r2SCAN with HSE06 band edges predicts that a S vacancy defect in tetragonal AgCuIn2S4 (space group I-42m, #121) (in the growth regime where the defect forms most readily) (remark: further charges may be stable) has an E_form (E_F at midgap) of 1.39 eV.